Simulation summary

According to PBE, Fe8 Mn2 Y5 in I41/a, tetragonal has a unit cell volume of 954.6 Å³, a number of atoms in the cell of 60 and a volume per atom of 15.91 Å³.

According to PET-OMat-S (machine-learned potential), Al2 Ga1 S2 Te2 in Pm, monoclinic has a unit-cell volume (14 atoms) of 371.0 Å³ and a volume per atom of 26.50 Å³.

At the r2SCAN level, Sc2 Si2 Zn1 in P4/mbm, tetragonal shows a conventional cell volume (10 atoms) of 171.8 Å³ and a volume per atom of 17.18 Å³.

At the r2SCAN level, BiThUN2 in P4/nmm shows a volume of the conventional unit cell (10 atoms) of 215.0 Å³ and a volume per atom of 21.50 Å³.

At the PET-OMat-S (machine-learned potential) level, CePdP in P63/mmc shows a unit-cell volume of 120.7 Å³ and a number of formula units Z of 2.

At the r2SCAN+rVV10 level, B2 O6 Sr1 Ti1 in R-3, rhombohedral shows a cell volume V (hexagonal axes) of 333.9 Å³, a number of atoms in the cell of 30 and a volume per atom of 11.13 Å³.

According to PBEsol, In1 Sn3 in P63/mmc, hexagonal has a conventional cell volume (8 atoms) of 208.7 Å³.

At the HSE06 level, C1 In1 Zr2 in Cm, monoclinic shows a cell volume of 145.9 Å³ and a number of atoms in the cell of 8.

At the r2SCAN level, CaAu4Sb2 in R-3m shows a cell volume (hexagonal axes, Z = 3) of 477.4 Å³.

At the PBEsol level, Pb5 S4 Te1 in P3m1, trigonal shows a unit cell volume of 682.9 Å³, a number of formula units Z of 2 and a volume per atom of 34.15 Å³.

At the r2SCAN level, Ag4 Au9 Ga2 in P31m, trigonal shows a unit-cell volume of 258.8 Å³ and a number of formula units Z of 1.

According to r2SCAN, C2 Mo1 Nb1 in P4/mmm, tetragonal has a cell volume V of 43.24 Å³, a number of formula units Z of 1 and a volume per atom of 10.81 Å³.